Computed values

r2SCAN+rVV10 predicts that Ac2TlNaTe4 (P2/m) has a constant-volume specific heat capacity at 298 K of 0.165 J/g·K.
DFT (r2SCAN) gives Mg7Ga2 (P-31m) a Drude plasma frequency of 6.05 eV, a √⟨v_F²⟩ of 9.03 ×10⁵ m/s, a ρ·λ of 13.0 ×10⁻¹⁶ Ω m², a plasma frequency along the direction where it is lowest of 5.69 eV, a plasma frequency along the direction where it is highest of 6.23 eV and a best-axis ρλ of 12.4 ×10⁻¹⁶ Ω m².
DFT (r2SCAN) predicts that Cd3FeY10 (P6_3/mmc) has a N(EF) of 0.79 per eV per atom.
DFT (r2SCAN) gives Pb2Hf3C2 (P-3m1) an E_f of -0.7 eV/atom.
OFR2 predicts that Al4Cu3Ru (P4/mmm) has a near-Fermi-level density of states (DOS, window half-width ≈ 0.2 eV) of 0.253 states/eV per atom.
DFT (r2SCAN) gives Co4Mn2TiSb3 (P4_2/nmc) (remark: the magnetic order is undecided) a maximum local magnetic moment of 3.64 μB, a magnetisation μ0M of 0.71 T, a magnitude of the spin polarisation P at the Fermi energy of 55 % and an E(lowest non-FM order) − E(FM) of 2 meV per magnetic atom.
DFT (r2SCAN) gives GaPd3Mg6 (Cmc2_1) a palladium 4d density of states at the Fermi energy per eV per palladium atom of 0.11, a gallium 4s density of states at the Fermi energy per eV per gallium atom of 0.056 and a gallium 4p density of states at the Fermi energy per eV per gallium atom of 0.57.
DFT (r2SCAN) gives Y3Pt2Ga4 (C2/m) an yttrium 4d density of states at the Fermi energy per eV per yttrium atom of 0.37, a platinum 5d density of states at the Fermi energy per eV per platinum atom of 0.14, a gallium 4s density of states at the Fermi energy per eV per gallium atom of 0.016 and a gallium 4p density of states at the Fermi energy per eV per gallium atom of 0.23.
hybrid DFT (HSE06) gives V3O4F2 (Pc) a calculated E_gap of 1.8 eV.
DFT (r2SCAN) gives LaCaSrSbO6 (Pc) (remark: signs depend on the cell's orientation) a piezoelectric coefficient d31 of 2.0 pC/N, a piezoelectric coefficient d32 of -2.4 pC/N, a piezoelectric coefficient d33 of -0.5 pC/N and a piezoelectric coefficient d35 of 2.3 pC/N.
r2SCAN+rVV10 gives SiAlON glass (26.6 at.% Si, 14.3 at.% Al, 27.8 at.% O and 31.3 at.% N) (remark: a learned potential made the glass) a specific heat capacity in the harmonic approximation at 100 K of 0.202 J/g·K, a specific heat capacity in the harmonic approximation at 150 K of 0.361 J/g·K, a specific heat capacity in the harmonic approximation at 200 K of 0.503 J/g·K, a specific heat capacity in the harmonic approximation at 250 K of 0.625 J/g·K, a specific heat capacity in the harmonic approximation at 300 K of 0.727 J/g·K and a specific heat capacity in the harmonic approximation at 400 K of 0.878 J/g·K.
r2SCAN shifted to the HSE06 gap with spin–orbit coupling gives SnHgAg2Te3S (Cm) a RI at 589 nm (vibration direction 18° from a) of 2.92, a principal refractive index at 589 nm (axis inclined 17° to c) of 3.27 and an index of refraction along b at a wavelength of 589 nm of 3.22.
DFT-PBEsol gives a (11-20)-oriented surface of NdNaSe2 (R-3m) (film thickness 8.4 Å) a surface electron affinity of 4.0 eV.
DFT (r2SCAN) predicts that Al2Fe7 (P-3m1) (pressure: 10 GPa) has a near-Fermi-level density of states (DOS, window half-width ≈ 0.2 eV) of 0.521 states/eV per atom, a spin polarisation near the Fermi level of -25.19 % and a maximum local spin moment of 2.486 μB.
r2SCAN+U ΔSCF, scaled to measurement predicts that Ba2MgSi2O7 (C2/c) has a predicted lowest Ce³⁺ 4f → 5d excitation energy of 3.85 eV.
r2SCAN+D3(BJ) predicts that ordered Zr0.5Ti0.5Te3 (Pm) has a Zr–neighbour distance averaged over the 8 closest atoms of 3.005 angstrom and a Ti–neighbour distance averaged over the 8 closest atoms of 2.921 angstrom.
r2SCAN+rVV10 gives RhSBr (C2/m) a valence-band density-of-states effective mass of 2.9 m0, a valence band effective density of states Nv at 300 K of 1.2e+20 cm⁻³ and an energy separation between the two highest valence bands of 0.17 eV.
r2SCAN+rVV10 and r2SCAN predicts that SmOBr (P4/nmm) has an electron–LO-phonon coupling constant αe of 2.61, a polaron binding energy E_pol (electron) of 100 meV, a polaron-renormalized electron effective mass of 1.2 m0, a hole Fröhlich parameter αh of 4.69, a polaron binding energy for holes of 188 meV and an average ħω_LO of 37 meV.
HSE06+D3 predicts that Ge7O23H18 (R3) has a magnetization M of 0.0 Bohr magnetons per atom.
TM gives a (001)-oriented surface of PtTi (Pnma) (film thickness 10.9 Å) (remark: doubtful: it includes the strain energy of another functional's geometry) a surface energy per unit area of 2.5 J/m2.
hybrid DFT (HSE06) predicts that Li on Mg's site in rutile MgF2 (P42/mnm) (remark: further charges may be stable) has a FWHM at 300 K of the luminescence from electron capture by a centre of charge 0 of 0.80 eV.
r2SCAN+rVV10 gives a film of bcc Cr(100) on cubic BaSnO3(100) a d_min (film–substrate) of 2.02 angstrom and an interface dipole (ID) of 0.30 eV.
DFT (r2SCAN) gives Re on In's site in amorphous InGaZnO4 (mean over sites, Fermi level at the valence band's top, against hcp Re and tetragonal In) (remark: the same calculation in HSE06 failed its lab check; a learned potential made the glass; only 2 of 6 sites gave a value) a formation energy of the 0 charge state of 3.12 eV.
r2SCAN+U predicts that V5Cs2O13 (I4mm) has an E_above_hull of 0.0 meV per atom and a mass per unit volume of 3.38 g/cm^3. Experimentally, V5Cs2O13 (I4mm) has a density of 3.39 g/cm³ (tetragonal).